{"compound": "HfTaSiGe", "space_group": "Pmmm", "method": "DFT-PBE", "cell volume (Z = 2) [Å³]": 138.6}
{"compound": "MnCrI4", "space_group": "C2/m", "method": "r²SCAN+U+rVV10", "cell volume (Z = 2) [Å³]": 400.9}